Calculated properties

compound & space group & case & theory & result & experiment \\
\hline
SrCaAu$_2$Ge$_2$ & P-3m1 & - & DFT-r2SCAN & electric field gradient asymmetry η at the germanium nucleus 0.00 & - \\
Ni$_8$Ir & I4/mmm & - & DFT-r2SCAN & formation energy from the elements 0.01 eV atom⁻¹ & - \\
NaNdP4O12 & P21/c & - & DFT-r2SCAN & G 35.0 GPa; modulus of elasticity 85.3 GPa; negative ratio of transverse to axial strain 0.22; theoretical density 3.40 g/cm³; hydrostatic bulk modulus 49.9 GPa; Ranganathan–Ostoja-Starzewski anisotropy index 0.31 & density 3.45 g/cm³ \\
Hf$_3$GeO$_8$ & I-42m & (112) facet & DFT-r2SCAN & surface energy σ 1.52 J/m² & - \\
C$_{14}$H$_{20}$O$_2$ & P-1 & - & DFT-HSE06 & calculated bandgap energy 4.42 eV & - \\
Rh & - & - & DFT-r2SCAN & phonon free energy at 50 K 32 meV per atom; phonon free energy at 100 K 29 meV per atom; phonon free energy at 200 K 13 meV per atom; phonon free energy at 298 K -15 meV per atom; phonon free energy at 600 K -142 meV per atom; phonon free energy at 1000 K -370 meV per atom & - \\
C$_{24}$H$_{26}$Cd$_2$N$_4$O$_{10}$ & P-1 & - & r²SCAN+rVV10 & avg. Bader charge (N) -1.35 e; avg. Bader charge (H) 0.18 e; avg. Bader charge (Cd) 1.36 e; avg. Bader charge (C) 0.44 e; avg. Bader charge (O) -1.26 e & - \\
K$_2$Sn(NH$_2$)$_6$ & R-3 & conduction electrons & HSE06 + spin-orbit coupling & peak τ-scaled power factor σS²/τ at 300 K 2.8 ×10¹⁰ W/(m K² s); peak τ-scaled power factor σS²/τ at 600 K 7.8 ×10¹⁰ W/(m K² s); peak τ-scaled power factor σS²/τ at 900 K 14 ×10¹⁰ W/(m K² s) & - \\